| crystal | symmetry | theory | D(EF) [per eV per atom] |
|---|---|---|---|
| tetragonal CoCuGa₂Ir₂Ti₂ | P-4m2 | r²SCAN | 0.55 |
| monoclinic GeIn₃Sn₂Te₆ | C2/m | r²SCAN+rVV10 | 0.40 |
| tetragonal scandium trialuminide (ScAl₃) | I4/mmm | r²SCAN | 0.42 |
| orthorhombic CaLa₂Mg | Immm | r²SCAN | 0.88 |
| orthorhombic Rb₃Sn₄Zn | Pmmn | r²SCAN | 0.36 |
| monoclinic Au₂HgK₆O | C2/m | r²SCAN | 0.31 |
| hexagonal Fe₆Ge₆Mg | P6/mmm | r²SCAN | 0.25 |
| Ag2PTeSe4 | P1 | r²SCAN+rVV10 | 0.11 |